Computed values

## LaBa₂I₂Br₅ (P2₁/m, monoclinic)
a learned potential, harmonic, on a structure that the potential relaxed and DFT didn't results
lowest optical phonon at Γ (negative if imaginary) by a learned potential: 15 cm⁻¹
highest phonon at Γ without the LO shift by a learned potential: 171 cm⁻¹
lowest phonon among the waves that double the cell (negative if imaginary) by a learned potential: 11 cm⁻¹
top of the phonon spectrum by a learned potential: 180 cm⁻¹
zero-point energy by a learned potential: 17.0 meV per atom
vibrational entropy at 298 K by a learned potential: 480 J/(mol K)